{"compound": "Al", "space_group": "Fm-3m, No. 225", "method": "PBE", "unit cell volume [Å³]": 66.04, "number of atoms in the cell": 4}